1. Nb2Co3Ir3 (Pmmm): r2SCAN net magnetic moment μ 0.00 μ_B/atom
2. CuNbO2(CO3) (P2_1): r2SCAN+rVV10 net magnetic moment μ 0.00 μ_B/atom
3. NaCo2Mo2O10H3 (C2/m): r2SCAN+U net magnetic moment μ 0.00 μ_B/atom
4. MoCl4 (P-31m): r2SCAN+U+rVV10 net magnetic moment μ 0.00 μ_B/atom